As4Au (No. 14) by r2SCAN → computed band gap Eg 0.00 eV
PdS6Ta2 (No. 12) by r²SCAN+SOC (remark: The undoped crystal's own electrons and holes change the coefficient by 10 μV/K or more up to 10²⁰ per cm³ at 300 K, up to 10²⁰ at 600 K and up to 10²⁰ at 900 K, and the second set's often at heavier doping and lower temperature too. Those values, of which some even have their sign reversed, hang on the overlap, and on giving electrons and holes the same relaxation time. r2SCAN can close a real gap. HSE06 gives these bands a gap of 0.32 eV) → Seebeck coefficient S of the undoped material at 300 K -21 μV/K, Seebeck coefficient S of the undoped material at 600 K -9 μV/K, Seebeck coefficient S of the undoped material at 900 K -7 μV/K